First-principles data

According to MACE-MPA-0 (machine-learned potential), CdZn₂O₃ (space group I4/mmm) has a conventional cell volume (12 atoms) of 137.5 Å³.
According to DFT-HSE06, MgSc₂SiS₆ (space group R3̄) has a conventional cell volume (hexagonal axes) of 582.8 Å³ and a number of formula units Z of 3.
At the DFT-PBEsol level, BaCaTi₂O₆ (space group I4̄2m) shows a conventional cell volume of 239.1 Å³ and a number of atoms in the cell of 20.
At the r2SCAN+rVV10 level, NaIn₅Se₈ (space group P4̄2m) shows a conventional cell volume (14 atoms) of 417.9 Å³.
At the PET-OMAD-S (machine-learned potential) level, BeHgSiSe4 (space group I-4) shows a conventional cell volume (14 atoms) of 319.3 Å³.
At the MACE-MPA-0 (machine-learned potential) level, Li2TlPO4 (space group I-42m) shows a conventional cell volume (16 atoms) of 209.1 Å³.
At the DFT-r2SCAN level, InGa₂B₂Sb₅ (space group R3m) shows a conventional cell volume (hexagonal axes) of 768.3 Å³, a number of formula units Z of 3 and a volume per atom of 25.61 Å³.
At the BEEF-vdW level, Mg₂Cu₂BiSb (space group P4̄m2) shows a conventional cell volume of 261.3 Å³, a number of formula units Z of 2 and a volume per atom of 21.77 Å³.
At the DFT-HSE06 level, Cd₂Zn₃S₂Se₃ (space group R3m) shows a conventional cell volume (hexagonal axes, 30 atoms) of 721.8 Å³ and a volume per atom of 24.06 Å³.
At the DFT-r2SCAN level, Zr₂SiN₄ (space group P4̄m2) shows a conventional cell volume (7 atoms) of 83.16 Å³.
At the SevenNet-0 (machine-learned potential) level, Mg₃O₂S (space group P3̄m1) shows a conventional cell volume of 73.22 Å³, a number of atoms in the cell of 6 and a volume per atom of 12.20 Å³.
At the LAK level, CoPdSi₄ (space group P4/mmm) shows a conventional cell volume (6 atoms) of 85.85 Å³.